Simulation summary

Fe5Ti3O12 in P1 was studied in r2SCAN+U, where its unit-cell volume (Z = 2) equals 418.8 Å³ and its volume per atom equals 10.47 Å³.